DFT results

Sr₃Ag₂Zn₂P₄ (P3̄m1); rMS-RPBEl (remark: doubtful: it includes the strain energy of another functional's geometry); E_f -0.7 eV per atom
Na₂USnCl₈ (P2/m); r2SCAN+U shifted to the HSE06 gap; long-wavelength refractive index 1.79; ε_inf 3.20; refractive index at 589 nm 1.84; optical birefringence (λ → ∞) 0.109; Δn at 589 nm 0.141; direct-transition absorption onset at α = 1 × 10⁴ cm⁻¹ 2.71 eV